First-principles data

crystal  space group  functional  average imaginary part of the interband relative permittivity (800–2500 nm)
Pd3Ag4  C2/m  r²SCAN  24
Pt3Ge  C2/m, monoclinic  r²SCAN  36
InAu2Ca5  I4/mcm, tetragonal  r²SCAN  35
CuPd9Hf2  P4/mmm, tetragonal  r²SCAN  24
Pt6RhGe  Fmmm, orthorhombic  r²SCAN  83
ZrScC  P21/c, monoclinic  r²SCAN  23
NiCoY2Ge4  Amm2, orthorhombic  r²SCAN  24
SnMo2Ti  Ama2, orthorhombic  r²SCAN  51
InPd2RuSc4  R-3m, rhombohedral  r²SCAN  28
Fe2Zn3  I4/mmm  r²SCAN  33
MnWTa4  P4/mmm, tetragonal  r²SCAN  31
Co2Sc2Ge  Immm, orthorhombic  r²SCAN  29
RhTiSrP2  I-4m2, tetragonal  r²SCAN  17
Pt2Ir4Rh3  C2/m, monoclinic  r²SCAN  89
Ga2Ag3Sc2  Cmmm, orthorhombic  r²SCAN  31
Zr5Si3S  P63/mcm, hexagonal  r²SCAN  35
ZrIrGa  Pnma  r²SCAN  39
GaPt4Sc2Si  Amm2, orthorhombic  r²SCAN  16
Sr3Mg2Ga9  Immm  r²SCAN  30
Zn3Ag2Pd  Cmmm, orthorhombic  r²SCAN  6.5
Sc2HfCu4Ge4  Immm  r²SCAN  25
Ni2ScSi  P63/mmc, hexagonal  r²SCAN  27
La4SbTe3  Cmmm, orthorhombic  r2SCAN+rVV10  1.5
ZrPd5Ga2  I4/mmm  r²SCAN  26